Calculated properties

CaPt₂GaGe (space group #107) was studied in r²SCAN, where its unit-cell volume equals 186.2 Å³, its number of atoms in the cell equals 10 and its volume per atom equals 18.62 Å³.
NaCl-type AlAs was studied in PET-OMat-S (machine-learned potential), where its volume of the unit cell equals 149.6 Å³, its number of formula units Z equals 4 and its volume per atom equals 18.70 Å³.
In₂AlGaTe₄ (space group #8) was studied in GGA-PBEsol, where its unit cell volume equals 469.2 Å³ and its number of formula units Z equals 2.
Within SCAN, Al₂TeO₆ (space group #162) is found to have a unit-cell volume of 82.84 Å³ and a number of atoms in the cell of 9.
SnGe₃C₂ (space group #156) was studied in PET-MAD-S 1.6 (machine-learned potential), where its cell volume V equals 100.6 Å³, its number of formula units Z equals 1 and its volume per atom equals 16.77 Å³.
Within SevenNet-l3i5 (machine-learned potential), Al (space group #141) is found to have a volume of the unit cell of 77.12 Å³ and a number of atoms in the cell of 4.
Within LDA, Ba₂TiPtO₆ (space group #225) is found to have a unit cell volume of 492.4 Å³ and a number of formula units Z of 4.
BaSrZn₂O₄ (space group #38) was studied in r²SCAN, where its conventional cell volume equals 234.3 Å³ and its number of formula units Z equals 2.
Within vdW-DF-cx, AlB2-type ZrB₂ is found to have a cell volume V of 30.57 Å³ and a number of atoms in the cell of 3.
Within MACE-MPA-0 (machine-learned potential), CuZnO₂ (space group #156) is found to have a unit cell volume of 48.29 Å³ and a number of atoms in the cell of 4.
LuRuGa (space group #62) was studied in r²SCAN, where its unit-cell volume equals 215.5 Å³ and its number of formula units Z equals 4.
K₂CdSe₂O₆ (space group #166) was studied in LDA, where its unit-cell volume (hexagonal axes) equals 503.7 Å³, its number of formula units Z equals 3 and its volume per atom equals 15.26 Å³.
K₂SrPbGe₂O₇ (space group #143) was studied in LDA, where its volume of the unit cell equals 219.4 Å³, its number of atoms in the cell equals 13 and its volume per atom equals 16.88 Å³.
Within r²SCAN, Na₂Tl (space group #164) is found to have a cell volume (6 atoms) of 167.9 Å³ and a volume per atom of 27.98 Å³.
Within LDA, K₂VBr₃F (space group #71) (remark: not the ground state) is found to have a unit cell volume of 341.1 Å³, a number of formula units Z of 2 and a volume per atom of 24.36 Å³.
Within GGA-PBEsol, RuPtNi₆Si₈ (space group #6) is found to have a conventional cell volume of 199.3 Å³, a number of formula units Z of 1 and a volume per atom of 12.46 Å³.
Hf₂NiGa₃ (space group #166) was studied in HSE06, where its conventional cell volume (hexagonal axes, Z = 3) equals 286.3 Å³.
Ag₂Cu₂TiTe₄ (space group #121) was studied in r²SCAN, where its cell volume V (Z = 2) equals 479.1 Å³.
Within r²SCAN, Sr5N2SeS (space group Cm) is found to have a unit cell volume of 467.4 Å³ and a number of atoms in the cell of 18.
Within PBE0, GdN (space group #225) is found to have a conventional cell volume of 123.4 Å³ and a number of atoms in the cell of 8.
Within r²SCAN, Sc₃P₂Bi (space group #194) is found to have a cell volume V (12 atoms) of 255.0 Å³.
K2Zn(CN)4 (space group Fd-3m) was studied in r2SCAN+rVV10, where its conventional cell volume equals 1910 Å³ and its number of atoms in the cell equals 88.
cubic SrHfO₃ (space group #221) was studied in GGA-PBEsol, where its cell volume V equals 69.21 Å³ and its number of atoms in the cell equals 5.
Within rSCAN, Cs₂AgRhCl₆ (space group #225) is found to have a volume of the unit cell of 1049 Å³ and a number of atoms in the cell of 40.
Within r²SCAN, Rh3S8 (space group R-3) (remark: doubtful) is found to have a unit cell volume (hexagonal axes, 33 atoms) of 550.7 Å³.
Within GGA-PBEsol, CaAg6Ge2 (space group P4/mmm) is found to have a unit-cell volume of 166.4 Å³, a number of atoms in the cell of 9 and a volume per atom of 18.48 Å³.
Within r²SCAN, TaNb₂SnC₂ (space group #194) is found to have a cell volume (Z = 2) of 169.7 Å³.
Y₆Co₄NiPd (space group #139) was studied in HISS, where its unit cell volume equals 503.8 Å³ and its number of atoms in the cell equals 24.
Within MACE-MPA-0 (machine-learned potential), Pb₂TiO₄ (space group #139) is found to have a unit cell volume of 202.8 Å³ and a number of formula units Z of 2.
Within GGA-PBEsol, Bi₂Se (space group #164) is found to have a volume of the unit cell (Z = 4) of 360.6 Å³.
Within MACE-MPA-0 (machine-learned potential), Ti2PdAu3 (space group P4mm) is found to have a cell volume V of 101.1 Å³ and a number of atoms in the cell of 6.
Within r²SCAN, MgPd₂PtAl₂ (space group #26) is found to have a unit cell volume (Z = 2) of 176.3 Å³ and a volume per atom of 14.69 Å³.